Calculated properties

[DFT-r2SCAN] rhombohedral O56Si8TaV15 in R3, No. 146: total spin moment per formula unit = 0.00 μB